PBEsol+DMFT run on Hf2PdSi2 (P4/mbm) finished: electronic heat capacity coefficient γ = 4.110 mJ/(mol K²)
PBEsol+DMFT run on MoAgPt (I4mm) finished: electronic heat capacity coefficient γ = 4.194 mJ/(mol K²)